Simulation summary

At the r2SCAN level, InRuZr2 (No. 10) shows a mean Bader atomic volume of zirconium of 15.6 Å³, a mean Bader atomic volume of ruthenium of 22.1 Å³ and a mean Bader atomic volume of indium of 26.5 Å³. According to r2SCAN+rVV10, BiYS (No. 129) has a mean Bader atomic volume of yttrium of 16.0 Å³, a mean Bader atomic volume of bismuth of 41.0 Å³ and a mean Bader atomic volume of sulfur of 29.2 Å³. At the r2SCAN+U level, CaScMo2O8 (I-4) shows a mean Bader atomic volume of calcium of 10.8 Å³, a mean Bader atomic volume of scandium of 8.6 Å³, a mean Bader atomic volume of molybdenum of 9.9 Å³ and a mean Bader atomic volume of oxygen of 12.8 Å³. According to r2SCAN, Ga3Zn3Ti2 (No. 47) has a mean Bader atomic volume of titanium of 10.9 Å³, a mean Bader atomic volume of zinc of 15.0 Å³ and a mean Bader atomic volume of gallium of 17.0 Å³.